Simulation summary

Task: estimate the DFT-r2SCAN result for BaPtTe (P6₃/mmc).
Answer: lowest Γ-point phonon frequency excluding acoustic modes (imaginary reported as negative) 44.73 cm^-1

Task: estimate the DFT-r2SCAN result for MnNi₆Zn₅ (Cmmm).
Answer: worst-axis ρ0λ 30.4 ×10⁻¹⁶ Ω m²

Task: estimate the r2SCAN + SOC result for LiSr2CoN2 (P42/mnm).
Answer: local orbital moment on Co for spin quantisation along the c axis 0.060 μ_B, local orbital moment on N for spin quantisation along the c axis 0.002 μ_B, Co orbital moment for magnetization along the a axis 0.042 μ_B and N orbital moment for magnetization along the a axis 0.000 μ_B

Task: estimate the r2SCAN shifted to the HSE06 gap result for NaBa3Ir2O9 (P63/mmc).
Answer: ordinary refractive index at 589 nm 2.40 and nc(589 nm) 1.83

Task: estimate the DFT-HSE06 result for the O vacancy in Bi₂GeO₅ (Cmc2₁) (Wyckoff position 8b at (0.25, 0.01, 0.72)) (remark: further charges may be stable).
Answer: (2+/0) transition level above the valence band 2.63 eV and (2+/0) transition level below the conduction band 1.16 eV

Task: estimate the DFT-r2SCAN result for MgPd₅Sb (P4/mmm).
Answer: reflectivity (450 nm) 61 %, reflectivity (550 nm) 60 %, reflectivity (633 nm) 63 % and reflectivity (650 nm) 64 %

Q: What does DFT-r2SCAN give for SrBe2N2 (I4/mcm) (at 600 K)?
A: The median speed of the phonons responsible for heat conduction along the hardest heat-flow direction is 3.1 km s⁻¹ and the median heat-carrier lifetime in the least thermally conductive direction is 3.7 ps.

Q: What does r2SCAN+rVV10 give for the zinc(0001)/rutile-structured titanium dioxide (100) interface?
A: The interface spacing is 2.51 Å.

Task: estimate the r2SCAN+rVV10 result for C18H10Cl2O2 (P-1).
Answer: conduction-band effective mass 6.10 m_e

Task: estimate the DFT-r2SCAN result for a (100)-oriented surface of Hf₂Ge (I4/mcm) (9.8-Å-thick slab).
Answer: mean distance to the closest neighbouring atom 2.734 Å, slab thickness d between the centres of the outermost atoms 8.273 Å and shortest interatomic distance d_min 2.647 Å

Task: estimate the r2SCAN+rVV10 with HSE06 band edges result for K substituting for Ba in laurionite-type Ba(OH)I (remark: further charges may be stable).
Answer: zero-phonon line energy E_ZPL for capture of an electron by the defect with charge 0 4.11 eV, lattice relaxation energy for electron capture by the 0 charge state 1.66 eV, average phonon energy for electron capture in charge state 0 29 meV, Huang–Rhys factor (lower bound) for electron capture in the 0 charge state 57.4, classical CC-diagram barrier to nonradiative electron trapping by a defect of charge 0 0.90 eV and luminescence band maximum for radiative capture of an electron by the defect with charge 0 2.44 eV

Q: What does DFT-r2SCAN give for BaRh3Pb6 (Cmcm)?
A: The calculated electronic band gap is 0.00 eV.